crystal  space group  functional  result
HfSeH2  I4mm, no. 107  PET-OMat-S (machine-learned potential)  cell volume V (Z = 2) 103.0 Å³
InBAsSb  Pm  r2SCAN  volume of the conventional unit cell 183.5 Å³; number of formula units Z 2
SiC (carborundum)  Imm2, no. 44  PBE  unit cell volume (20 atoms) 220.0 Å³
FeK2Cl6  Fm-3m, no. 225  PBE  unit cell volume (36 atoms) 956.9 Å³
CdSiN2  Pna2_1, no. 33  r2SCAN  unit cell volume 189.4 Å³; number of formula units Z 4
BaSrIn2Al2Te8  P422  r2SCAN  unit cell volume 518.1 Å³; number of atoms in the cell 14
MnNaCl4  P2_1/c, no. 14  r2SCAN+U  unit cell volume 286.6 Å³; number of formula units Z 2; volume per atom 23.88 Å³
Sn2BaGe  I-42m, no. 121  r2SCAN  cell volume V 946.6 Å³; number of formula units Z 8
TiNiPr2O6  P2_1/c, no. 14  r2SCAN+U  volume of the unit cell 241.0 Å³; number of atoms in the cell 20; volume per atom 12.05 Å³
In2AuAgTe8  P-1, no. 2  PBEsol  cell volume 333.6 Å³; number of formula units Z 1
CrNbN2  Pmm2, no. 25  WC  conventional cell volume (Z = 1) 37.41 Å³
In3SeS  P2/m, no. 10  HSE06  conventional cell volume 261.6 Å³; number of atoms in the cell 10
OsCrKO6  P312, no. 149  SCAN  unit cell volume (Z = 1) 131.3 Å³; volume per atom 14.58 Å³
Pb2ScNbO6 (PSN)  Amm2, no. 38  PET-OMAD-S+D3(BJ) (machine-learned potential)  cell volume V 266.9 Å³; number of formula units Z 2
Al4InNPAs3  Cm  r2SCAN+SOC  unit cell volume (Z = 2) 409.3 Å³
ZrGeSi2O8  Pm, no. 6  r2SCAN  unit cell volume 112.8 Å³; number of formula units Z 1
Mg5CrAs4  C2/m  r2SCAN+rVV10  cell volume V (Z = 2) 419.4 Å³; volume per atom 20.97 Å³
VBaKO4  Pnma, no. 62  r2SCAN  unit-cell volume 475.4 Å³; number of formula units Z 4; volume per atom 16.98 Å³
TiZrN  Pmmn, no. 59  revTPSS  unit-cell volume 85.68 Å³; number of atoms in the cell 6
SnTiSr2O6  P4/mmm, no. 123  MACE-MPA-0 (machine-learned potential)  conventional cell volume 130.4 Å³; number of formula units Z 1
Ga2In4P3SbAs2  Cm, no. 8  MACE-MPA-0 (machine-learned potential)  unit cell volume (Z = 2) 646.7 Å³
Ag2BaSrSb2  P-4m2  r2SCAN  unit cell volume 202.0 Å³; number of atoms in the cell 6
HgPbBr4  C2/m, no. 12  optB86b-vdW  cell volume V (12 atoms) 389.9 Å³; volume per atom 32.49 Å³
SnGaSb  P-3m1, no. 164  LDA  unit cell volume 179.6 Å³; number of atoms in the cell 6